Calculated properties

K₂Cd(SeO₃)₂ (space group R3̄m, rhombohedral) was studied in r2SCAN meta-GGA, where its bulk over shear modulus equals 2.24, its longitudinal sound speed equals 4.40 km/s, its transverse sound speed equals 2.33 km/s, its mean sound speed equals 2.60 km/s, its Debye temperature equals 307 K and its minimum lattice thermal conductivity equals 0.79 W/(m K). Within r2SCAN+U, RbCuGaF6 (space group C2) is found to have an energy above hull of 34 meV/atom and a density of 3.80 g/cm³. Yb2Ni12P7 (space group P-6) was studied in RPBE, where its formation energy equals -0.68 eV per atom. Li₂AlRhO₄ (space group C2/m, monoclinic) was studied in HSE06 hybrid DFT, where its calculated band gap equals 3.68 eV. K₄ZnU₃N₈ (space group R3̄m, rhombohedral) was studied in r2SCAN meta-GGA, where its electrons per atom (filled shells, K 3p) equals 6.0, its band centre from the valence band top (filled shells, K 3p) equals -14.14 eV, its electrons per atom (filled shells, Zn 3d) equals 10, its band centre from the valence band top (filled shells, Zn 3d) equals -5.96 eV, its electrons per atom (filled shells, U 6d) equals 2.0 and its band centre from the valence band top (filled shells, U 6d) equals -2.87 eV. Ba₄GaSb (space group Pnma, orthorhombic) was studied in r2SCAN meta-GGA, where its magnetic moment equals 0.00 μB per atom. Within r2SCAN with HSE06 band edges, a lithium vacancy (V_Li) in cation-ordered rocksalt Li₃NbO₄ is found to have a zero phonon line (electron capture at charge 0) of 4.34 eV, a relaxation energy (electron capture at charge 0) of 1.59 eV, a mean phonon energy (electron capture at charge 0) of 61 meV, a lower bound on the Huang Rhys factor (electron capture at charge 0) of 26.2, a classical barrier to nonradiative capture (electron capture at charge 0) of 1.19 eV and an emission peak if radiative (electron capture at charge 0) of 2.75 eV. Mn₄GaAlC₂ (space group P6̄m2, hexagonal) was studied in r2SCAN meta-GGA, where its colour CIELAB (L*) equals 79, its colour CIELAB (a*) equals -4, its colour CIELAB (b*) equals 8 and its colour CIELAB (C*) equals 8.